[r2SCAN meta-GGA] AcRuSbO [P4/nmm]: density of states at the Fermi level with spin-orbit coupling = 0.24 per eV per atom
[r2SCAN meta-GGA] AlCuHf [Imma, orthorhombic]: density of states at the Fermi level with spin-orbit coupling = 0.55 per eV per atom, atomisation energy per atom including spin-orbit effects = 4.91 eV per atom
[r2SCAN meta-GGA] La2Au4GaSn3 [P-4m2]: density of states at the Fermi level with spin-orbit coupling = 0.36 per eV per atom
[r2SCAN+rVV10] HfS₆U₂ [C2/m, monoclinic]: density of states at the Fermi level with spin-orbit coupling = 0.51 per eV per atom
[r2SCAN meta-GGA] AuPtZr₂ [P2₁/m, monoclinic]: density of states at the Fermi level with spin-orbit coupling = 0.64 per eV per atom
[r2SCAN meta-GGA] Ba6RhCuAu2 [R3]: density of states at the Fermi level with spin-orbit coupling = 0.53 per eV per atom
[r2SCAN+rVV10] La5SbS4 [Immm]: density of states at the Fermi level with spin-orbit coupling = 0.52 per eV per atom
[r2SCAN meta-GGA] P₂TeY₃ [P3̄m1, trigonal]: density of states at the Fermi level with spin-orbit coupling = 0.22 per eV per atom
[r2SCAN meta-GGA] HfTa4Ru5 [P4/mmm]: density of states at the Fermi level with spin-orbit coupling = 0.69 per eV per atom, atomisation energy per atom including spin-orbit effects = 7.11 eV per atom
[r2SCAN+rVV10] BiInS2 [P2]: density of states at the Fermi level with spin-orbit coupling = 0.23 per eV per atom
[r2SCAN meta-GGA] Ba4Au3Ge [Pmm2]: density of states at the Fermi level with spin-orbit coupling = 0.62 per eV per atom
[r2SCAN meta-GGA] AlMn₂Ta [P4/mmm, tetragonal]: density of states at the Fermi level with spin-orbit coupling = 0.59 per eV per atom, atomisation energy per atom including spin-orbit effects = 4.55 eV per atom
[r2SCAN meta-GGA] GaNiPu [P6̄2m, hexagonal]: density of states at the Fermi level with spin-orbit coupling = 0.64 per eV per atom
[r2SCAN meta-GGA] CaYAuZn [F-43m]: density of states at the Fermi level with spin-orbit coupling = 0.57 per eV per atom
[r2SCAN+rVV10] Pb₂Se₈U₃ [C2/m, monoclinic]: density of states at the Fermi level with spin-orbit coupling = 0.42 per eV per atom
[r2SCAN meta-GGA] Ag3IrCl2F6 [C2/m]: density of states at the Fermi level with spin-orbit coupling = 0.30 per eV per atom